DFT results

Sc4Se3S (Cmmm) by r2SCAN+rVV10 → mean atomic volume 20 Å³ per atom
Pnma LaYO3(001) on F-43m ZnTe(110) by r2SCAN+rVV10 with HSE06 band edges → valence band step from ZnTe to LaYO3 -2.01 eV, conduction band step from ZnTe to LaYO3 2.31 eV
calcium lanthanum tin oxide (CaLa2SnO6) (R-3) by DFT-HSE06 → calculated band gap Eg 5.8 eV
strontium nickel copper germanide (Sr2NiCu3Ge4) (P-4m2) by DFT-r2SCAN → Ni NQCC (absolute value) 0.913 MHz, highest nuclear quadrupole resonance frequency of nickel 0.457 MHz
lead telluride (PbTe2) (Pnnm), (001) slab, 11.8 Å film by DFT-r2SCAN → surface ionization energy 4.5 eV
Ba2ZnO3 (C2/c), interstitial O by r2SCAN with HSE06 band edges (remark: further charges may be stable) → ZPL position for hole capture by a center of charge -2 2.21 eV
iridium magnesium silicide (Ir4Mg3Si) (Fmmm) by DFT-PBEsol → mean atomic volume 14 Å³ per atom
LaRh2Ga (R-3m) by DFT-r2SCAN → La 5d orbital occupancy per atom 2.0, lanthanum 5d band centre (filled states only, Fermi level at zero) -2.28 eV, La 4f orbital occupancy per atom 0.2, lanthanum 4f band centre (filled states only, Fermi level at zero) -1.58 eV, Rh 4d orbital occupancy per atom 8.4, rhodium 4d band centre (filled states only, Fermi level at zero) -2.08 eV